First-principles data

99Ru Mössbauer spectroscopy of MoCrRuPt in #47 was studied in r2SCAN, where its Ru isomer shift relative to Ru metal equals -0.05 mm/s, its Ru quadrupole interaction eQV_zz equals -0.23 mm/s, its principal component of the electric field gradient at the ruthenium site equals -2.94 ×10²¹ V/m² and its η of the EFG at Ru equals 0.89.
Cs<sub>2</sub>LuF<sub>5</sub> in #12 was studied in r2SCAN, where its Cs RMS displacement per axis at 0 K equals 0.047 Å, its Lu RMS displacement per axis at 0 K equals 0.035 Å and its F RMS displacement per axis at 0 K equals 0.076 Å.
Within r2SCAN, Hf<sub>3</sub>Ru<sub>2</sub>Ag in #123 is found to have a n(Hf 5d) per atom summed over filled states of 2.9, an occupied Hf 5d band centre relative to E<sub>F</sub> of -2.77 eV, a n(Ru 4d) per atom summed over filled states of 7.4, an occupied Ru 4d band centre relative to E<sub>F</sub> of -2.93 eV, a n(Ag 4d) per atom summed over filled states of 9.7 and an occupied Ag 4d band centre relative to E<sub>F</sub> of -5.54 eV.
SrSe<sub>2</sub> in #140 was studied in r2SCAN+rVV10, where its shear modulus G equals 28.4 GPa, its Young modulus equals 71.0 GPa, its Poisson's ratio equals 0.25, its density equals 4.97 g/cm^3, its bulk modulus of elasticity equals 47.0 GPa and its Ranganathan–Ostoja-Starzewski anisotropy index equals 0.96.
Within r2SCAN, a Rb<sub>3</sub>H<sub>6</sub>TeO<sub>6</sub>Cl<sub>3</sub>(02-21) slab in #167 (H termination above O, H (out of HCl), HO<sub>2</sub> (out of RbHO<sub>2</sub>) and Te, from the bulk band edges) is found to have a surface electron affinity χ of 2.52 eV.
Within HSE06, Sr<sub>3</sub>PbTe<sub>4</sub> in #47 is found to have a calculated direct band gap of 2.18 eV, a calculated band-gap energy (incl. SOC) of 1.79 eV and a calculated lowest direct bandgap including spin-orbit interaction of 1.81 eV.
Within r2SCAN, Mg<sub>2</sub>Hg<sub>2</sub>ZnS<sub>5</sub> in #160 (ε<sub>biax</sub> = -0.75% in the (11-20) plane) is found to have a ΔE vs. the undeformed cell of 0.777 meV atom⁻¹ and a mean in-plane stress (negative in compression) of -0.712 GPa.
Sr<sub>2</sub>(CN<sub>2</sub>)F<sub>2</sub> in #164 was studied in r2SCAN (remark: without LO-TO splitting), where its highest optical phonon frequency at Γ equals 2120 cm-1.
Within r2SCAN with HSE06 band edges, the point defect O<sub>i</sub> in zinc-blende GaAs in #216 (under the most favorable growth conditions for the defect) (remark: further charges may be stable) is found to have a ΔE<sub>f</sub>(q = 0) with the Fermi energy at the VBM of 2.06 eV and a ΔE<sub>f</sub>(q = -2) with the Fermi energy at the VBM of 4.26 eV.
MgMoTeO<sub>6</sub> in #149 was studied in r2SCAN, where its E<sub>f</sub> equals -1.81 eV per atom.
Within r2SCAN, Sc5Pt2 in Ibam is found to have a minimum Sc–Pt interatomic distance of 2.65 Å.
The point defect Va<sub>Se</sub> in Ag<sub>2</sub>Al<sub>2</sub>SeS<sub>3</sub> in #5 (under the most favorable growth conditions for the defect) was studied in r2SCAN with HSE06 band edges, where its ΔE<sub>f</sub>(q = +2) with the Fermi energy at the VBM equals 0.29 eV, its ΔE<sub>f</sub>(q = +1) with the Fermi energy at the VBM equals 2.26 eV, its ΔE<sub>f</sub>(q = 0) with the Fermi energy at the VBM equals 2.28 eV, its ΔE<sub>f</sub>(q = -1) with the Fermi energy at the VBM equals 4.59 eV and its ΔE<sub>f</sub>(q = -2) with the Fermi energy at the VBM equals 7.54 eV.
Within r2SCAN, PaPuS<sub>3</sub> in #62 is found to have a density of states at the Fermi level with spin-orbit coupling of 0.74 per eV per atom.
Within r2SCAN, Rb<sub>2</sub>Cu<sub>2</sub>TiS<sub>4</sub> in #132 (300 K) is found to have a frequency below which phonons contribute 50% of κ<sub>L</sub> in 100 nm grains of 51 cm-1 and a frequency below which phonons contribute 90% of κ<sub>L</sub> in 100 nm grains of 121 cm-1.
Within PBEsol, Sc2BiSb in P63/mmc is found to have a DOS near E<sub>F</sub> (about ±0.4 eV) of 0.306 states/eV per atom and a ΔE relative to the P3m1 ordered structure (25% unlike pairs) of -5.846 meV atom⁻¹.
Within r2SCAN+U, Zn<sub>2</sub>Mn<sub>2</sub>Nb<sub>2</sub>O<sub>9</sub> in #165 is found to have a 298 K rms displacement ⟨u_c²⟩^(1/2) of zinc atoms of 0.139 Å, a root mean square atomic displacement (Zn, ⊥ c, 298 K) of 0.082 Å, a 298 K rms displacement ⟨u_c²⟩^(1/2) of manganese atoms of 0.092 Å, a root mean square atomic displacement (Mn, ⊥ c, 298 K) of 0.080 Å, a 298 K rms displacement ⟨u_c²⟩^(1/2) of niobium atoms of 0.064 Å and a root mean square atomic displacement (Nb, ⊥ c, 298 K) of 0.069 Å.